r²SCAN predicts that La₂HfFe₉ in R3̄m has a 3d-projected electron count per Fe site in the occupied bands of 6.7 and a DOS-weighted average of E − E_F over occupied Fe 3d states of -2.57 eV. r²SCAN gives Ba2Cd3In in Cm a 5p-projected electron count per In site in the occupied bands of 3.5 and a DOS-weighted average of E − E_F over occupied In 5p states of -1.43 eV. r²SCAN gives Zr₄PdZn in I422 a 4d-projected electron count per Zr site in the occupied bands of 3.1, a DOS-weighted average of E − E_F over occupied Zr 4d states of -1.31 eV, a 4d-projected electron count per Pd site in the occupied bands of 9.2, a DOS-weighted average of E − E_F over occupied Pd 4d states of -4.06 eV, a 3d-projected electron count per Zn site in the occupied bands of 9.9 and a DOS-weighted average of E − E_F over occupied Zn 3d states of -7.28 eV. r²SCAN predicts that TlAlGeO4 in P31c has a 6s-projected electron count per Tl site in the occupied bands of 1.9, a centroid of the occupied Tl 6s PDOS (E_VBM = 0) of -2.35 eV, a 6p-projected electron count per Tl site in the occupied bands of 0.4, a centroid of the occupied Tl 6p PDOS (E_VBM = 0) of -2.13 eV, a 3p-projected electron count per Al site in the occupied bands of 0.7 and a centroid of the occupied Al 3p PDOS (E_VBM = 0) of -3.65 eV. r²SCAN gives BaPd₄Ga₈ in I4/mmm a 5p-projected electron count per Ba site in the occupied bands of 5.9, a DOS-weighted average of E − E_F over occupied Ba 5p states of -13.25 eV, a 4d-projected electron count per Pd site in the occupied bands of 9.3, a DOS-weighted average of E − E_F over occupied Pd 4d states of -3.54 eV, a 4s-projected electron count per Ga site in the occupied bands of 1.1 and a DOS-weighted average of E − E_F over occupied Ga 4s states of -6.37 eV. r²SCAN predicts that Hf4CN3 in R-3m has a 5d-projected electron count per Hf site in the occupied bands of 2.5, a DOS-weighted average of E − E_F over occupied Hf 5d states of -4.64 eV, a 2p-projected electron count per C site in the occupied bands of 3.4, a DOS-weighted average of E − E_F over occupied C 2p states of -3.94 eV, a 2p-projected electron count per N site in the occupied bands of 4.1 and a DOS-weighted average of E − E_F over occupied N 2p states of -5.72 eV. r²SCAN gives Tutton salt Rb₂Zn(SO₄)₂·6H₂O a 4p-projected electron count per Rb site in the occupied bands of 6.0, a centroid of the occupied Rb 4p PDOS (E_VBM = 0) of -8.21 eV, a 3d-projected electron count per Zn site in the occupied bands of 10, a centroid of the occupied Zn 3d PDOS (E_VBM = 0) of -3.35 eV, a 1s-projected electron count per H site in the occupied bands of 0.4 and a centroid of the occupied H 1s PDOS (E_VBM = 0) of -6.90 eV. r²SCAN predicts that La2TiRh3As4 in P-4m2 has a 4d-projected electron count per Rh site in the occupied bands of 8.3, a DOS-weighted average of E − E_F over occupied Rh 4d states of -2.79 eV, a 4s-projected electron count per As site in the occupied bands of 1.5, a DOS-weighted average of E − E_F over occupied As 4s states of -11.75 eV, a 4p-projected electron count per As site in the occupied bands of 3.5 and a DOS-weighted average of E − E_F over occupied As 4p states of -4.02 eV.